Calculated properties

crystal	space group	method	DMC atomization energy per atom [eV per atom]
thortveitite (Sc$_{2}$Si$_{2}$O$_{7}$)	-	diffusion Monte Carlo on cohesion (with LDA's fixed nodes)	6.82
Be$_{4}$AlHC$_{2}$O	P6$_{3}$mc, hexagonal	diffusion Monte Carlo on cohesion (with LDA's fixed nodes)	4.85
AlSbO$_{4}$	P$\bar{4}$2$_{1}$m, tetragonal	diffusion Monte Carlo on cohesion (with LDA's fixed nodes)	5.34
α-AlPO$_{4}$	-	diffusion Monte Carlo on cohesion (with LDA's fixed nodes)	5.91
Sr$_{3}$Sb$_{2}$O$_{6}$	P$\bar{1}$, triclinic	diffusion Monte Carlo on cohesion (with LDA's fixed nodes)	4.89
ClO$_{2}$F	P2$_{1}$2$_{1}$2$_{1}$, orthorhombic	diffusion Monte Carlo on cohesion (with LDA's fixed nodes)	1.94
Mg6SeS5	C2/m	diffusion Monte Carlo on cohesion (with LDA's fixed nodes)	3.90